First-principles data

formula; space group; case; method; remark; result; experiment
tetragonal intermetallic Ti2CuCd(001); P4mm, tetragonal; -; RPBE; on the Cu side of (001), nearest to Cu; "dissociative adsorption barrier of gas-phase H2 (RPBE) 0.65 eV; DFT-RPBE transition state energy for dissociative chemisorption of H2 0.65 eV; final-state energy EFS for H2 dissociation (adjacent fragments, RPBE) -0.38 eV"; -
zincite (zinc oxide); -; uniaxial strain ε = +1% along [0001]; GLLB-SC; -; theoretical minimum direct energy gap 2.294 eV; unstrained ZnO (P63mc): band gap = 3.4 eV (298 K)
tetragonal strontium squarate; I4/mcm, tetragonal; -; r2SCAN; without LO-TO splitting; ω_max(Γ) 1829 cm^-1; -
orthorhombic yttrium sulfate; C222, orthorhombic; -; HSE06; -; theoretical Eg 7.1 eV; -
cristobalite-type boron phosphate; -; (110) plane strained biaxially by +0.5%; PBEsol; -; "polycrystalline shear modulus in the Voigt-Reuss-Hill approximation 59.72 GPa; Young's modulus (Voigt–Reuss–Hill average) 131.9 GPa; energy relative to the unstrained structure 0.218 meV atom⁻¹; mean in-plane stress σ∥ (positive = tensile) 0.824 GPa; ν_VRH 0.104"; -
hexagonal strontium calcium chloride (Sr2CaCl6); P-62m, hexagonal; -; the Bethe-Salpeter equation (on r2SCAN's bands); -; "BSE binding energy of the lowest singlet exciton 0.624 eV; splitting between the lowest singlet and the lowest bright exciton 0.000 meV; total oscillator strength f_tot of the first bright exciton 0.30 per nm³; polarization-maximized oscillator strength of the lowest bright excitonic transition 0.5 per nm³"; -
monoclinic calcium vanadium oxide (CaV2O5); C2/c, monoclinic; -; r2SCAN; -; "current spin polarization along the optimal direction 0.0 %; maximum altermagnetic spin splitting 0.00 eV; average AM spin splitting 0.000 eV; energy gain of the most stable altermagnetic configuration over the lowest non-altermagnetic one -184.2 meV per magnetic atom"; -
NaScS2; R-3m; -; r2SCAN, harmonic; -; "first phonon band gap edge ratio from r2SCAN (upper/lower, 1 when there is no gap) 1; phonon cutoff frequency from r2SCAN 386 cm^-1; lowest optical phonon frequency ω_opt(Γ) in r2SCAN (< 0 if imaginary) 145 cm^-1; Na phonon band center from r2SCAN 164 cm^-1; single-axis r.m.s. atomic displacement √⟨u²⟩ of Na at T = 298 K (r2SCAN meta-GGA) 0.121 Å; single-axis r.m.s. atomic displacement √⟨u²⟩ of Na at T = 0 K (r2SCAN meta-GGA) 0.0689 Å"; -